DFT results

Task: estimate the DFT-PBE result for ScIr$_{3}$ (No. 194).
Answer: unit-cell volume 123.3 Å³ and number of formula units Z 2

Task: estimate the DFT-r2SCAN result for Na$_{3}$LiO$_{2}$ (No. 2).
Answer: cell volume V 158.3 Å³ and number of formula units Z 2

Task: estimate the PET-OMat-S (machine-learned potential) result for SnPbSi$_{3}$Ge$_{5}$ (No. 1).
Answer: unit cell volume (Z = 1) 252.0 Å³ and volume per atom 25.20 Å³

Task: estimate the PET-OMAD-S (machine-learned potential) result for SnGeSSe (No. 160).
Answer: unit cell volume (hexagonal axes) 273.7 Å³, number of formula units Z 3 and volume per atom 22.81 Å³

Q: What does DFT-PBEsol give for MgHg$_{2}$Zn$_{2}$Te$_{5}$ (No. 20)?
A: The unit cell volume (40 atoms) is 1264 Å³.

Q: What does optB88-vdW give for SeO$_{2}$ (No. 225)?
A: The unit-cell volume is 139.6 Å³ and the number of atoms in the cell is 12.

Q: What does DFT-r2SCAN give for Hf$_{2}$Ni$_{3}$Ga$_{5}$ (No. 36)?
A: The unit cell volume (40 atoms) is 588.4 Å³.

Q: What does OFR2 give for ZrAl2Ge (I4/mmm)?
A: The unit cell volume (Z = 2) is 137.1 Å³.

Q: What does DFT-PBEsol give for alpha-Mg?
A: The volume of the unit cell is 45.01 Å³ and the number of atoms in the cell is 2.

Q: What does optB86b-vdW give for SnGe$_{4}$Pb$_{7}$ (No. 156)?
A: The cell volume is 337.9 Å³, the number of atoms in the cell is 12 and the volume per atom is 28.16 Å³.

Task: estimate the DFT-PBE result for Nb4MnAs (P4/mcc).
Answer: unit cell volume 203.0 Å³ and number of atoms in the cell 12

Task: estimate the DFT-PBE result for Ga3AlP2As2 (Cm).
Answer: cell volume 355.6 Å³ and number of atoms in the cell 16